Simulation summary

Task: estimate the PBEsol result for MgO [Fm-3m] (-1.5% biaxial strain in the (001) plane, other dimensions held).
Answer: mean distance to the closest neighbouring atom 2.077 Å, d_min(O–first shell) 2.077 Å and largest O–ligand distance in the first coordination shell 2.108 Å

Q: What does PBE give for W2MoO9 [Cmmm] (+1.6% uniaxial strain along [001], other dimensions held)?
A: The mean distance to the closest neighbouring atom is 1.923 Å, the d_min(Mo–first shell) is 1.912 Å and the largest Mo–ligand distance in the first coordination shell is 1.945 Å.

Q: What does PBEsol give for tetragonal Li2 N2 Si1 [I4/mmm] (cell parameters taken from Li₂CN₂)?
A: The mean distance to the closest neighbouring atom is 1.716 Å and the avg. NN distance at the Si site (2 neighbors) is 1.577 Å.

Q: What does PBEsol give for tetragonal lead titanate [P4mm] (+3% (001) biaxial strain, out-of-plane dimension fixed)?
A: The mean distance to the closest neighbouring atom is 2.011 Å, the d_min(Pb–first shell) is 2.512 Å and the largest Pb–ligand distance in the first coordination shell is 2.876 Å.

Task: estimate the PBEsol result for rock-salt SrSe [Fm-3m] (+4.5% shear strain between [001] and [110]).
Answer: mean distance to the closest neighbouring atom 3.098 Å, d_min(Sr–first shell) 3.098 Å and largest Sr–ligand distance in the first coordination shell 3.098 Å

Q: What does PBEsol give for the (001) surface of Rh [Fm-3m] (3.8 Å film)?
A: The mean distance to the closest neighbouring atom is 2.575 Å, the film thickness (nucleus to nucleus) is 1.744 Å and the shortest interatomic distance is 2.575 Å.

Q: What does PBEsol give for ScAlN2 [P3m1] (+2.4% biaxial strain in the (0001) plane, other dimensions held)?
A: The mean distance to the closest neighbouring atom is 1.968 Å, the d_min(Al–first shell) is 1.900 Å and the largest Al–ligand distance in the first coordination shell is 2.022 Å.

Task: estimate the PBEsol result for an isolated sheet of Nb4 S4 Si1.
Answer: mean distance to the closest neighbouring atom 2.488 Å, vertical distance between the top and bottom atoms 6.607 Å, unit cell dimension a 4.587 Å, unit cell dimension b 9.381 Å and avg. NN distance at the S site (4 neighbors) 2.560 Å

Q: What does PBEsol give for perovskite-type LuRh₃B (cell parameters taken from ScRh₃B)?
A: The mean distance to the closest neighbouring atom is 2.204 Å and the avg. NN distance at the Lu site (12 neighbors) is 2.878 Å.

Task: estimate the rev-vdW-DF2 result for an isolated sheet of 2H graphite (carbon) (3 layers thick).
Answer: mean distance to the closest neighbouring atom 1.423 Å, vertical distance between the top and bottom atoms 6.668 Å and mean interlayer d-spacing 3.333 Å

Task: estimate the PBE result for a (11-20)-oriented rhombohedral Al1 Ga1 O3 surface [R-3] (4.9 Å thick).
Answer: mean distance to the closest neighbouring atom 1.845 Å, film thickness (nucleus to nucleus) 4.250 Å and shortest interatomic distance 1.764 Å

Q: What does PBEsol give for trigonal Ge1 Si3 [P3m1] (+1.6% (0001) biaxial strain, out-of-plane dimension fixed)?
A: The mean distance to the closest neighbouring atom is 2.392 Å, the d_min(Si–first shell) is 2.378 Å and the largest Si–ligand distance in the first coordination shell is 2.432 Å.